Simulation summary

Sc3Pd2Al4 (space group C2/m) was studied in r²SCAN, where its stiffness matrix element C46 equals -7.7 GPa.